Computed values

compound & space group & method & remark & result \\
\hline
CuCd$_{2}$GaTe$_{3}$S & Cm & PET-OMat-S (machine-learned potential) & - & cell volume V 470.4 Å³; number of formula units Z 2 \\
TaZn3 & P-6m2 & MS2 & - & cell volume V (4 atoms) 60.33 Å³ \\
Ag$_{6}$SbPTe$_{6}$ & R3m & MACE-MPA-0 (machine-learned potential) & - & cell volume V (hexagonal axes, 42 atoms) 1230 Å³; volume per atom 29.28 Å³ \\
Ta$_{2}$Pt & I4/mmm & EAM (force field) & doubtful: it relaxed to a cell whose proportions differ from the given one's by over 8% & cell volume V (6 atoms) 100.9 Å³ \\
SnGeSiO6 & P2 & r²SCAN & - & cell volume V 155.2 Å³; number of formula units Z 1 \\
Sc$_{2}$In$_{2}$Al$_{2}$GaN$_{7}$ & Cm & r²SCAN & - & cell volume V 300.7 Å³; number of formula units Z 2 \\
Tl2TeCl4I2 & I4/m & GGA-PBEsol & - & cell volume V (18 atoms) 572.0 Å³ \\
fcc Co & - & MACE-MPA-0 (machine-learned potential) & - & cell volume V (4 atoms) 43.60 Å³; volume per atom 10.90 Å³ \\
GeSiAs$_{2}$ & P6$_{3}$/mmc & r²SCAN+rVV10 & - & cell volume V (16 atoms) 377.0 Å³; volume per atom 23.56 Å³ \\
Zr$_{8}$Al & I4/mmm & r²SCAN & - & cell volume V 402.3 Å³; number of atoms in the cell 18 \\
MgAl$_{2}$O$_{4}$ & R-3m & r²SCAN & - & cell volume V (hexagonal axes, 21 atoms) 217.6 Å³ \\
Sc$_{3}$InB$_{2}$N$_{6}$ & C2 & GGA-PBEsol & - & cell volume V 298.1 Å³; number of formula units Z 2 \\
Nb2MoN3 & Immm & MACE-MPA-0 (machine-learned potential) & - & cell volume V 131.6 Å³; number of formula units Z 2 \\
Sr$_{2}$Lu$_{6}$O$_{11}$ & Cmcm & HSE & - & cell volume V 1059 Å³; number of formula units Z 4 \\
Mg3Zn3S5Se & P3m1 & PET-OMAD-S (machine-learned potential) & - & cell volume V 256.8 Å³; number of atoms in the cell 12; volume per atom 21.40 Å³ \\
Ti5Mn2C3 & R-3m & GGA-PBE & - & cell volume V (hexagonal axes) 381.0 Å³; number of atoms in the cell 30 \\
Sn$_{4}$O & Pm-3m & TM & - & cell volume V 111.6 Å³; number of formula units Z 1 \\
Hf$_{3}$RhS$_{6}$ & R-3 & GGA-PBEsol & - & cell volume V (hexagonal axes) 556.4 Å³; number of formula units Z 3 \\
Ca$_{2}$MnIrSi$_{2}$ & P4/nmm & r²SCAN & - & cell volume V (12 atoms) 241.2 Å³ \\
Mn$_{2}$N & P-31m & r²SCAN & - & cell volume V 99.81 Å³; number of formula units Z 3; volume per atom 11.09 Å³ \\
VIr$_{3}$ & I4/mmm & LDA & - & cell volume V (Z = 2) 107.6 Å³ \\
Ga2PAs & P3m1 & GGA-PBEsol & - & cell volume V 85.32 Å³; number of formula units Z 1 \\
Li2In2GeS6 & Cc & r²SCAN & - & cell volume V (Z = 4) 1013 Å³ \\
Au7Cu2In2 & C2/m & r²SCAN & - & cell volume V (22 atoms) 404.9 Å³ \\
LaAu$_{4}$Ge$_{2}$ & Cmmm & r²SCAN & - & cell volume V 281.1 Å³; number of atoms in the cell 14 \\
TiVO$_{4}$F·H$_{2}$O & P1 & r²SCAN+D4 & - & cell volume V 102.1 Å³; number of atoms in the cell 10 \\
CaGeAs$_{2}$O$_{8}$ & C2/m & GGA-PBEsol & - & cell volume V 298.7 Å³; number of atoms in the cell 24 \\
Mn$_{3}$Pt & Pm-3m & GGA-PBEsol & not the ground state & cell volume V (Z = 1) 46.65 Å³ \\
Fe6Co5Ni & Pmmm & GGA-PBE & - & cell volume V 138.3 Å³; number of formula units Z 1 \\
TaNbRu3 & Cmmm & r²SCAN & - & cell volume V 313.2 Å³; number of atoms in the cell 20 \\
Ti$_{8}$Pt & I4/mmm & GGA-PBEsol & - & cell volume V 287.8 Å³; number of atoms in the cell 18; volume per atom 15.99 Å³ \\
K2ZrCu2S4 & C2/m & HSE & - & cell volume V 377.4 Å³; number of formula units Z 2 \\